{"compound": "H-phase Ti₂CS", "method": "DFT (PBEsol)", "unit cell volume (8 atoms) [Å³]": 96.97}
{"compound": "Au₂AgF₁₂", "space_group": "No. 2", "method": "r2SCAN+rVV10", "volume of the conventional unit cell (Z = 1) [Å³]": 202.9}
{"compound": "InCu₃", "space_group": "No. 221", "method": "r2SCAN meta-GGA", "volume of the conventional unit cell [Å³]": 55.32, "number of atoms in the cell": 4, "volume per atom [Å³]": 13.83}
{"compound": "Rh₃TiZr₂", "space_group": "No. 71", "method": "r2SCAN meta-GGA", "cell volume [Å³]": 204.2, "number of formula units Z": 2}